First-principles data

Crystal, Space group, Theory, Interband ε2 (3 eV), Interband ε2 (5 eV)
tetragonal CuAgIn4, I4/mcm, r²SCAN, 7.9, 2.5